Calculations on Co2ZnSn (space group Fm-3m) with PBEsol yield a lowest optical phonon frequency at Γ (imaginary shown as negative) of 183.8 cm-1. Calculations on Ag6In2BiSb (space group P-6m2) with r2SCAN yield a mass density of 8.737 g/cc, an average nearest-neighbour interatomic distance of 2.789 Å, a unit-cell edge length a of 4.750 Å, a lattice constant c of 11.75 Å and a ⟨d⟩ from the Ag site to its 11 NNs of 3.061 Å. With r2SCAN, we obtain for Sr2Ag2F7 (space group C2/m) a ΔE_hull of 161 meV atom⁻¹, a cohesive energy of the solid of 4.14 eV atom⁻¹ and a mass density of 3.83 g/cc. With r2SCAN, we obtain for Ag6Cl5F (space group C2/m) a ΔE_hull of 4 meV atom⁻¹, a cohesive energy of the solid of 2.77 eV atom⁻¹ and a mass density of 5.81 g/cc.